First-principles data

Ca2Cu7Ga3 (P2/m) by r2SCAN → Ca 3d partial density of states at the Fermi level per eV per Ca atom 0.46, Cu 3d partial density of states at the Fermi level per eV per Cu atom 0.12, Ga 4s partial density of states at the Fermi level per eV per Ga atom 0.056, Ga 4p partial density of states at the Fermi level per eV per Ga atom 0.61
Ru2ZrGa (P4/mmm) by r2SCAN → Ru 4d partial density of states at the Fermi level per eV per Ru atom 0.51, Zr 4d partial density of states at the Fermi level per eV per Zr atom 0.36, Ga 4s partial density of states at the Fermi level per eV per Ga atom 0.015, Ga 4p partial density of states at the Fermi level per eV per Ga atom 0.22
V3NiAu (I4mm) by r2SCAN → V 3d partial density of states at the Fermi level per eV per V atom 0.92, Ni 3d partial density of states at the Fermi level per eV per Ni atom 0.57, Au 5d partial density of states at the Fermi level per eV per Au atom 0.11
AgBiVO5 (C2/c) by r2SCAN → Ag 4d partial density of states at the Fermi level per eV per Ag atom 0.036, Bi 6s partial density of states at the Fermi level per eV per Bi atom 0.094, Bi 6p partial density of states at the Fermi level per eV per Bi atom 0.016, V 3d partial density of states at the Fermi level per eV per V atom 0.046, O 2p partial density of states at the Fermi level per eV per O atom 0.044